Calculated properties

| Crystal | Symmetry | Theory | Remark | Result |
|---|---|---|---|---|
| C$_{13}$H$_{13}$NO$_{6}$ | P$\bar{1}$ | r²SCAN+rVV10 | - | unit cell volume 607.9 Å³; number of formula units Z 2; volume per atom 9.210 Å³ |
| C$_{10}$H$_{6}$N$_{4}$O$_{4}$ | Fmmm | r²SCAN+D3(BJ) | - | volume of the conventional unit cell 903.2 Å³; number of formula units Z 4 |
| Sc$_{3}$Pd$_{2}$Sn$_{4}$ | P$\bar{6}$ | rMS-RPBEl | - | volume of the conventional unit cell (9 atoms) 192.3 Å³ |
| HfZr$_{3}$I$_{4}$F$_{12}$ | C2/m | DFT-r2SCAN | - | unit cell volume 1728 Å³; number of formula units Z 4; volume per atom 21.60 Å³ |
| CaCu5-type SrCu$_{5}$ | - | optB86b-vdW | - | conventional cell volume 94.86 Å³; number of atoms in the cell 6 |
| SnPbGe$_{2}$ | R3m | LAK | - | volume of the unit cell (hexagonal axes, 12 atoms) 391.3 Å³ |
| BaIrSiO6 | P312 | HSE12s | - | unit cell volume (9 atoms) 121.9 Å³ |
| Mo$_{2}$S$_{3}$Te | P2/m | rVV10 | - | cell volume 245.4 Å³; number of formula units Z 2; volume per atom 20.45 Å³ |
| Pb$_{2}$ZrSnO$_{6}$ | Pmm2 | DFT (LDA) | - | cell volume 137.5 Å³; number of atoms in the cell 10 |
| CaNb$_{2}$Ru$_{3}$ | P4/mmm | DFT-PBEsol | - | unit cell volume (Z = 1) 100.9 Å³ |
| Cd$_{3}$MgSe$_{3}$Te | P3m1 | PET-MAD-S 1.6 (machine-learned potential) | - | volume of the unit cell (8 atoms) 239.2 Å³; volume per atom 29.90 Å³ |
| H2NiO2 | P-3m1 | rVV10 | - | unit cell volume 39.21 Å³; number of formula units Z 1; volume per atom 7.843 Å³ |
| CaNb$_{16}$O$_{40}$ | I4/mmm | DFT-r2SCAN | - | unit cell volume 1594 Å³; number of atoms in the cell 114 |
| klockmannite copper monoselenide | P6$_{3}$/mmc | PET-OMat (a learned potential that was trained on PBE), at its own relaxed structure and not DFT's | - | conventional cell volume 244.8 Å³; number of atoms in the cell 12 |
| Cs$_{6}$AgAuS$_{2}$ | P$\bar{6}$m2 | DFT-PBEsol | - | unit cell volume (10 atoms) 500.7 Å³ |
| Ti$_{3}$Pt$_{3}$GeSi$_{2}$ | P$\bar{6}$ | DFT-PBE | - | unit-cell volume 137.9 Å³; number of atoms in the cell 9 |
| scheelite-type lithium scandium tetrafluoride | - | DFT-PBEsol | - | unit-cell volume (24 atoms) 248.1 Å³ |
| titanium monotelluride | P$\bar{6}$m2 | vdW-DF2 | - | cell volume V (Z = 1) 47.39 Å³ |
| La3Si2O8F | C2/c | DFT-r2SCAN | - | unit-cell volume (56 atoms) 793.0 Å³ |
| Pt$_{6}$Be$_{2}$Al$_{7}$ | P$\bar{3}$m1 | DFT-r2SCAN | - | unit cell volume (Z = 1) 227.6 Å³ |
| TaV$_{2}$Cr$_{4}$Mo | Pmmm | MACE-MPA-0 (machine-learned potential) | - | unit cell volume 107.7 Å³; number of formula units Z 1 |
| AlBAs$_{2}$ | P$\bar{6}$m2 | r²SCAN+D3(BJ) | doubtful: it relaxed to a cell whose proportions differ from the given one's by over 8% | volume of the conventional unit cell 91.89 Å³; number of atoms in the cell 4 |
| Ta$_{2}$Cu | P4/mmm | PW91 | - | cell volume 54.05 Å³; number of formula units Z 1; volume per atom 18.02 Å³ |
| B1 aluminum nitride | - | CHGNet 0.3.0 (machine-learned potential) | - | conventional cell volume 67.18 Å³; number of atoms in the cell 8 |